## Pb3Sb4O9 in R3, temperature: 300
Boltzmann equation in r2SCAN results
r2SCAN BTE lattice thermal conductivity at room temperature, averaged over x, y and z: 0.46 W m-1 K-1
lattice thermal conductivity along the least conductive direction at room temperature (BTE, r2SCAN): 0.43 W m-1 K-1
κ<sub>L</sub>,max/κ<sub>L</sub>,min at room temperature (r2SCAN, BTE): 1.17
mean fractional phonon linewidth at room temperature from r²SCAN Boltzmann transport calculations: 7.09 %
fractional contribution of intermode tunnelling to κ<sub>ph</sub> at room temperature from the phonon Boltzmann equation in r2SCAN: 53.62 %

## Li2CuVSe2S2 in #3, temperature: 300
Boltzmann equation in r2SCAN results
r2SCAN BTE lattice thermal conductivity at room temperature, averaged over x, y and z: 3.80 W m-1 K-1
lattice thermal conductivity along the least conductive direction at room temperature (r2SCAN): 2.21 W m-1 K-1
lattice thermal conductivity anisotropy κ<sub>max</sub>/κ<sub>min</sub> at room temperature (r2SCAN): 3.1
average frequency-normalised phonon broadening at room temperature at the r2SCAN level: 2.4 %
fractional contribution of intermode tunnelling to κ<sub>ph</sub> at room temperature from the phonon Boltzmann equation in r2SCAN: 1.93 %

## Mg2Cd3Se5 in Cmc21, temperature: 300
Boltzmann equation in r2SCAN+rVV10 results
r2SCAN BTE lattice thermal conductivity at room temperature, averaged over x, y and z: 3.16 W m-1 K-1
minimum over directions of the lattice thermal conductivity (LTC) at room temperature using r²SCAN with a dispersion correction: 2.76 W m-1 K-1
lattice thermal conductivity anisotropy κ<sub>max</sub>/κ<sub>min</sub> at room temperature (dispersion-corrected r2SCAN): 1.41
r2SCAN+vdW average phonon linewidth-to-frequency ratio at room temperature: 1.6 %
fractional contribution of intermode tunnelling to κ<sub>ph</sub> at room temperature from the phonon Boltzmann equation in r2SCAN: 4.43 %

## SmIn2Ga3O9 in P63cm, temperature: 300
Boltzmann equation in r2SCAN results
r2SCAN BTE lattice thermal conductivity at room temperature, averaged over x, y and z: 11.44 W m-1 K-1
lattice thermal conductivity along the least conductive direction at room temperature (r2SCAN): 10.5 W m-1 K-1
κ<sub>L</sub>,max/κ<sub>L</sub>,min at room temperature (r2SCAN, BTE): 1.27
mean fractional phonon linewidth at room temperature from r²SCAN Boltzmann transport calculations: 1.97 %
fractional contribution of intermode tunnelling to κ<sub>ph</sub> at room temperature from the phonon Boltzmann equation in r2SCAN: 5.74 %